[HSE06] Heusler TiCu2Al, (001) plane strained biaxially by +1.6%: N(E) within ~0.2 eV of EF = 0.341 states/eV per atom, mean Fermi velocity ⟨vF⟩ = 6.285 10⁵ m/s, energy difference ΔE with respect to the unstrained lattice = 1.351 meV per atom, mean in-plane stress σ∥ (positive = tensile) = 1.541 GPa
[PBEsol] CaPt3P in I4mm, tetragonal: N(E) within ~0.2 eV of EF = 0.560 states/eV per atom, Voigt–Reuss–Hill shear modulus = 59.38 GPa, Young's modulus (Voigt–Reuss–Hill average) = 159.1 GPa, C11 = 213.4 GPa, C12 = 131.8 GPa, C13 = 131.8 GPa
[r²SCAN] Ba5Sn in P4/mmm, tetragonal: N(E) within ~0.2 eV of EF = 1.403 states/eV per atom, Voigt–Reuss–Hill shear modulus = 4.32 GPa, Young's modulus (Voigt–Reuss–Hill average) = 11.47 GPa, C11 = 17.39 GPa, C12 = 10.11 GPa, C13 = 8.56 GPa
[LDA] Pt2CuAl in Pmmm, orthorhombic: N(E) within ~0.2 eV of EF = 0.234 states/eV per atom, relative energy E_rel (reference: I4/mmm structure) = 25.27 meV per atom
[rev-vdW-DF2] TaNbCSe2 in P3m1, trigonal, 2D sheet, thickness of 2 layers (remark: doubtful): N(E) within ~0.2 eV of EF = 0.227 states/eV per atom
[PBEsol+U] GdPd2Si2 in I4/mmm, tetragonal, uniaxial strain ∥ [001]: -1.5%: N(E) within ~0.2 eV of EF = 0.479 states/eV per atom, spin polarization near the Fermi level = -7.43 %, maximum local spin moment = 6.907 μB
[optB88-vdW] NbVCN in P-6m2, hexagonal: N(E) within ~0.2 eV of EF = 0.608 states/eV per atom, spin polarization near the Fermi level = 25.07 %, maximum local spin moment = 0.479 μB
[LAK] TiFeCoSi in F-43m, cubic, +1.5% biaxial (001) strain at constant perpendicular cell length (remark: doubtful): N(E) within ~0.2 eV of EF = 0.427 states/eV per atom, mean Fermi velocity ⟨vF⟩ = 2.821 10⁵ m/s, spin polarization near the Fermi level = 88.57 %, maximum local spin moment = 0.902 μB, energy difference ΔE with respect to the unstrained lattice = 7.160 meV per atom, mean in-plane stress σ∥ (positive = tensile) = 6.402 GPa